First-principles data

r2SCAN+rVV10 run on AuSb₅Ti₃ [Pnma, No. 62] (remark: the magnetic order is undecided) finished: largest atomic moment = 0.38 μB, magnetisation = 0.00 T, size of the spin polarisation at Fermi level = 0.00 %, lead of parallel spins over the best other order = -2 meV per magnetic atom
r²SCAN run on CsBePO4 [Pnma] (remark: has imaginary modes) finished: highest phonon frequency = 1241 cm-1, highest longitudinal phonon frequency at gamma = 1241 cm-1